HSE06 run on O4 Sr1 Te1 in Pbcn finished: volume of the conventional unit cell (24 atoms) = 369.8 Å³
r2SCAN+U+rVV10 run on As1 Br5 Mn4 in C2/m finished: volume of the conventional unit cell = 489.4 Å³, number of formula units Z = 2